Computed values

| Crystal | Symmetry | Method | Unscreened free-carrier plasma energy ħω_p [eV] | Unscreened plasma energy (minimum over polarisation directions) [eV] | First (lowest) plasmon energy [eV] | Plasmonic quality factor −ε1/ε2 at 633 nm | Solar absorptance at zero transmittance [%] | Fraction of daylight transmitted by a 10-nm-thick film [%] |
|---|---|---|---|---|---|---|---|---|
| Mg9InGa2 | P4/mmm | r²SCAN | 7.53 | 7.44 | 11.93 | 1.6 | 18 | 18 |